Calculated properties

| compound | symmetry | theory | 450 nm reflectance [%] | 550 nm reflectance [%] | 633 nm reflectance [%] | 650 nm reflectance [%] |
|---|---|---|---|---|---|---|
| orthorhombic Sc3Cu | Pnma, no. 62 | r2SCAN | 49 | 54 | 56 | 57 |
| HfZrSi | P-62m | r2SCAN | 40 | 61 | 61 | 60 |
| BaSrPt4 | F-43m | r2SCAN | 44 | 65 | 63 | 62 |
| monoclinic Ti3NiSi3 | C2/m, no. 12 | r2SCAN | 48 | 49 | 52 | 52 |
| tetragonal ordered Mn2CoGe0.5Si0.5 | P-4m2, no. 115 | r2SCAN | 52 | 55 | 56 | 57 |
| orthorhombic LaYRhGe | Amm2, no. 38 | r2SCAN | 45 | 46 | 49 | 50 |
| tetragonal La4YTe5 | I4/m, no. 87 | r2SCAN+rVV10 | 13 | 19 | 30 | 30 |
| tetragonal Sr2NiZn7 | P-4m2, no. 115 | r2SCAN | 63 | 67 | 71 | 71 |